Calculated properties

quartz-type GeO2, H(i)–V(Ge)
functional: r2SCAN
remark: v_Ge–H_i can rearrange into a lower defect
metastable ε(-1/-2) − Ev: 3.14 eV

beta-Ga2O3 (C2/m), C on O's site next to N on O's site
functional: HSE06
metastable ε(+3/+2) − Ev: 2.41 eV
metastable Ec − ε(+3/+2): 1.77 eV
metastable ε(+2/+1) − Ev: 2.42 eV
metastable Ec − ε(+2/+1): 1.77 eV
metastable ε(+1/0) − Ev: 2.86 eV
metastable Ec − ε(+1/0): 1.32 eV

HfSiO4 (I41/amd), vacancy of O next to a vacancy of O
functional: HSE06
metastable ε(+4/+3) − Ev: 4.35 eV
metastable Ec − ε(+4/+3): 2.89 eV
metastable ε(+3/+2) − Ev: 2.27 eV
metastable Ec − ε(+3/+2): 4.97 eV
metastable ε(0/-1) − Ev: 6.17 eV
metastable Ec − ε(0/-1): 1.07 eV

baddeleyite-type HfO2, V(Hf)–Sn(Hf)
functional: r2SCAN
remark: the host may rearrange around Sn_Hf–v_Hf(-2); Sn_Hf–v_Hf can rearrange into a lower defect
metastable ε(-2/-3) − Ev: 1.36 eV

4H-SiC, H(i)–Si(C)
functional: HSE06
metastable ε(+1/0) − Ev: 2.11 eV
metastable Ec − ε(+1/0): 1.03 eV
metastable ε(0/-1) − Ev: 1.59 eV
metastable Ec − ε(0/-1): 1.55 eV

zinc-blende CdTe (F-43m), Na on Cd's site next to a vacancy of Te
functional: HSE06
metastable ε(0/-1) − Ev: 0.84 eV
metastable Ec − ε(0/-1): 0.67 eV

ordered Hf0.5Zr0.5O2 (No. 7), Sc(Hf)–La(Hf), atomically ordered alloy
functional: HSE06
metastable ε(-1/-2) − Ev: 1.07 eV
metastable Ec − ε(-1/-2): 4.51 eV

α-quartz SiO2, point defect Cu(i)
functional: HSE06
remark: the host may rearrange around Cu_i(-1)
metastable ε(0/-1) − Ev: 5.24 eV
metastable Ec − ε(0/-1): 2.54 eV

theta-Al2O3 (C2/m), F on O's site
functional: PBE0
metastable ε(+1/0) − Ev: 6.73 eV
metastable ε(0/-1) − Ev: 6.23 eV

tetragonal O4 Si1 Zr1 (No. 141), N(O)–Al(Si)
functional: r2SCAN
metastable ε(+1/0) − Ev: 0.87 eV
metastable ε(0/-1) − Ev: 1.25 eV

rutile SnO2, V(Sn)–F(O)
functional: r2SCAN
remark: the host may rearrange around F_O–v_Sn(0); F_O–v_Sn can rearrange into a lower defect
metastable ε(0/-1) − Ev: 0.98 eV

Al1 N1, H(i)–Ti(Al)
functional: HSE06
metastable ε(+2/+1) − Ev: 2.62 eV
metastable Ec − ε(+2/+1): 2.98 eV
metastable ε(+1/0) − Ev: 1.94 eV
metastable Ec − ε(+1/0): 3.66 eV

2H-WS2 (No. 194), H(i)–Cl(S)
functional: HSE06
metastable ε(+2/+1) − Ev: 0.56 eV
metastable Ec − ε(+2/+1): 0.95 eV
metastable Ec − ε(+1/0): 1.29 eV

diamond (C), S(C)–P(C)
functional: HSE06
metastable ε(+1/0) − Ev: 3.98 eV
metastable Ec − ε(+1/0): 1.32 eV
metastable ε(0/-1) − Ev: 3.72 eV
metastable Ec − ε(0/-1): 1.59 eV

zinc blende ZnS, V(S)–V(S)
functional: HSE06
metastable ε(+4/+3) − Ev: 0.84 eV
metastable Ec − ε(+4/+3): 2.54 eV
metastable ε(+3/+2) − Ev: 0.32 eV
metastable Ec − ε(+3/+2): 3.05 eV
metastable ε(+2/+1) − Ev: 2.10 eV
metastable Ec − ε(+2/+1): 1.27 eV

Ga1 N1, P(N)–Be(Ga)
functional: r2SCAN
remark: Be_Ga–P_N(+5) can rearrange into a lower defect; Be_Ga–P_N(+5) has rearranged away from the named sites; Be_Ga–P_N(+5) may not be converged; Be_Ga–P_N can rearrange into a lower defect
metastable ε(+5/+4) − Ev: -0.06 eV